[r2SCAN] NaTiW3Si8N16 in P-6m2: shear modulus = 58 GPa, modulus of elasticity = 146 GPa
[r2SCAN] HfNb2B6 in P6/mmm: shear modulus = 223 GPa, modulus of elasticity = 530 GPa, Poisson coefficient = 0.19, crystallographic density Dx = 8.39 g/cm3, inverse volume compressibility = 281 GPa, elastic anisotropy index Aᵁ = 0.23
[r2SCAN] Hf2Zr2Os2PdPtSb4 in Pmm2: shear modulus = 70 GPa, modulus of elasticity = 181 GPa
[r²SCAN+U] Ge2MoO6 in C2/c: shear modulus = 50.1 GPa, modulus of elasticity = 125 GPa, Poisson coefficient = 0.24, crystallographic density Dx = 4.70 g/cm3, inverse volume compressibility = 79.5 GPa, elastic anisotropy index Aᵁ = 0.78